Computed values

r2SCAN+rVV10 gives C14H20CuN4O12Zn (P-1) a calculated least direct gap of 1.29 eV. DFT (r2SCAN) predicts that hexagonal NiSe (10-11) (outermost layer a half-occupied layer of Ni, subsurface Se, from the bulk band edges) has a surface electron affinity of 5.00 eV.